DFT results

* CrPd₃ (Pm3̄m): DFT-LDA cell volume 54.58 Å³, number of atoms in the cell 4
* ordered Ga₀.₅In₀.₅N (P3m1): WC unit cell volume (4 atoms) 54.64 Å³
* O₃PbTi (P2₁/c): r²SCAN unit-cell volume 315.8 Å³, number of atoms in the cell 20
* L10 FeNi (P4/mmm): MACE-MPA-0 (machine-learned potential) unit cell volume (2 atoms) 22.77 Å³